Computed values

ScAlO3 perovskite in Pnma, interstitial Sc
functional: HSE06
remark: further charges may be stable
(+1/+2) level relative to the valence band maximum: 4.79 eV
(+1/+2) level's depth below the conduction band minimum: 1.78 eV